DFT results

When Mn2PtSe6 (C2/m) is calculated with r²SCAN+rVV10, the isochoric heat capacity (50 K) is 63.0 J/(mol K), the isochoric heat capacity (100 K) is 141.3 J/(mol K), the isochoric heat capacity (200 K) is 196.2 J/(mol K), the isochoric heat capacity (298 K) is 211.5 J/(mol K), the isochoric heat capacity (600 K) is 221.4 J/(mol K) and the isochoric heat capacity (1000 K) is 223.2 J/(mol K). We ran r2SCAN on NaHSeO₄ (P2₁/c) and found that its isochoric heat capacity (50 K) is 28.0 J/(mol K), its isochoric heat capacity (100 K) is 59.5 J/(mol K), its isochoric heat capacity (200 K) is 95.9 J/(mol K), its isochoric heat capacity (298 K) is 116.9 J/(mol K), its isochoric heat capacity (600 K) is 147.0 J/(mol K) and its isochoric heat capacity (1000 K) is 160.3 J/(mol K). When 1:2 ordered perovskite Ba₃CoNb₂O₉ is calculated with r²SCAN+U, the isochoric heat capacity (50 K) is 60 J/(mol K), the isochoric heat capacity (100 K) is 152 J/(mol K), the isochoric heat capacity (200 K) is 258 J/(mol K), the isochoric heat capacity (298 K) is 306 J/(mol K), the isochoric heat capacity (600 K) is 354 J/(mol K) and the isochoric heat capacity (1000 K) is 366 J/(mol K). When CuAu-type In₀.₅Ga₀.₅As is calculated with r²SCAN+rVV10, the isochoric heat capacity (50 K) is 16.0 J/(mol K), the isochoric heat capacity (100 K) is 31.8 J/(mol K), the isochoric heat capacity (200 K) is 43.8 J/(mol K), the isochoric heat capacity (298 K) is 47.0 J/(mol K), the isochoric heat capacity (600 K) is 49.2 J/(mol K) and the isochoric heat capacity (1000 K) is 49.6 J/(mol K). We ran r²SCAN+U on BaNiO₂ (Cmcm) and found that its isochoric heat capacity (50 K) is 20.4 J/(mol K), its isochoric heat capacity (100 K) is 40.0 J/(mol K), its isochoric heat capacity (200 K) is 66.8 J/(mol K), its isochoric heat capacity (298 K) is 81.2 J/(mol K), its isochoric heat capacity (600 K) is 94.4 J/(mol K) and its isochoric heat capacity (1000 K) is 97.6 J/(mol K). We ran r2SCAN on Na₂Pd₃O₄ (Immm) and found that its isochoric heat capacity (50 K) is 26.1 J/(mol K), its isochoric heat capacity (100 K) is 80.1 J/(mol K), its isochoric heat capacity (200 K) is 148.5 J/(mol K), its isochoric heat capacity (298 K) is 181.8 J/(mol K), its isochoric heat capacity (600 K) is 211.5 J/(mol K) and its isochoric heat capacity (1000 K) is 219.6 J/(mol K). When B₂SO₆ (Ibam) is calculated with r2SCAN, the isochoric heat capacity (50 K) is 10.8 J/(mol K), the isochoric heat capacity (100 K) is 35.1 J/(mol K), the isochoric heat capacity (200 K) is 82.8 J/(mol K), the isochoric heat capacity (298 K) is 119.7 J/(mol K), the isochoric heat capacity (600 K) is 180.0 J/(mol K) and the isochoric heat capacity (1000 K) is 205.2 J/(mol K). We ran r²SCAN+U on double perovskite Sr₂CoNbO₆ (Fm-3m) and found that its isochoric heat capacity (50 K) is 30 J/(mol K), its isochoric heat capacity (100 K) is 83 J/(mol K), its isochoric heat capacity (200 K) is 156 J/(mol K), its isochoric heat capacity (298 K) is 193 J/(mol K), its isochoric heat capacity (600 K) is 232 J/(mol K) and its isochoric heat capacity (1000 K) is 243 J/(mol K). We ran r²SCAN+U on MgFeO3 (R-3) and found that its isochoric heat capacity (50 K) is 5.5 J/(mol K), its isochoric heat capacity (100 K) is 27.0 J/(mol K), its isochoric heat capacity (200 K) is 70.5 J/(mol K), its isochoric heat capacity (298 K) is 93.5 J/(mol K), its isochoric heat capacity (600 K) is 115.5 J/(mol K) and its isochoric heat capacity (1000 K) is 121.0 J/(mol K). We ran r2SCAN on Na₄Mg(SCN)₆ (P-31c) and found that its isochoric heat capacity (50 K) is 145 J/(mol K), its isochoric heat capacity (100 K) is 269 J/(mol K), its isochoric heat capacity (200 K) is 382 J/(mol K), its isochoric heat capacity (298 K) is 437 J/(mol K), its isochoric heat capacity (600 K) is 504 J/(mol K) and its isochoric heat capacity (1000 K) is 536 J/(mol K). When Ba₂AlGeP (P2₁/m) is calculated with r²SCAN+rVV10, the isochoric heat capacity (50 K) is 51.5 J/(mol K), the isochoric heat capacity (100 K) is 85.5 J/(mol K), the isochoric heat capacity (200 K) is 110.0 J/(mol K), the isochoric heat capacity (298 K) is 117.0 J/(mol K), the isochoric heat capacity (600 K) is 122.5 J/(mol K) and the isochoric heat capacity (1000 K) is 124.0 J/(mol K). When BaCu(PO₄)F (P2₁2₁2₁) is calculated with r2SCAN, the isochoric heat capacity (50 K) is 32.0 J/(mol K), the isochoric heat capacity (100 K) is 72.8 J/(mol K), the isochoric heat capacity (200 K) is 120.8 J/(mol K), the isochoric heat capacity (298 K) is 146.4 J/(mol K), the isochoric heat capacity (600 K) is 179.2 J/(mol K) and the isochoric heat capacity (1000 K) is 191.2 J/(mol K). When BSeF (P3m1) is calculated with r²SCAN+rVV10, the isochoric heat capacity (50 K) is 12.6 J/(mol K), the isochoric heat capacity (100 K) is 27.6 J/(mol K), the isochoric heat capacity (200 K) is 45.9 J/(mol K), the isochoric heat capacity (298 K) is 55.2 J/(mol K), the isochoric heat capacity (600 K) is 67.2 J/(mol K) and the isochoric heat capacity (1000 K) is 71.7 J/(mol K). We ran r²SCAN+U on Mn₄Nb₂O₉ (P-3c1) and found that its isochoric heat capacity (50 K) is 42 J/(mol K), its isochoric heat capacity (100 K) is 128 J/(mol K), its isochoric heat capacity (200 K) is 242 J/(mol K), its isochoric heat capacity (298 K) is 297 J/(mol K), its isochoric heat capacity (600 K) is 351 J/(mol K) and its isochoric heat capacity (1000 K) is 364 J/(mol K). We ran r2SCAN on CuCo₄GaS₈ (F-43m) and found that its isochoric heat capacity (50 K) is 35 J/(mol K), its isochoric heat capacity (100 K) is 125 J/(mol K), its isochoric heat capacity (200 K) is 251 J/(mol K), its isochoric heat capacity (298 K) is 298 J/(mol K), its isochoric heat capacity (600 K) is 336 J/(mol K) and its isochoric heat capacity (1000 K) is 344 J/(mol K). When FeSO₃ (R-3) is calculated with r²SCAN+U, the isochoric heat capacity (50 K) is 14.5 J/(mol K), the isochoric heat capacity (100 K) is 41.0 J/(mol K), the isochoric heat capacity (200 K) is 72.0 J/(mol K), the isochoric heat capacity (298 K) is 89.5 J/(mol K), the isochoric heat capacity (600 K) is 112.0 J/(mol K) and the isochoric heat capacity (1000 K) is 119.5 J/(mol K).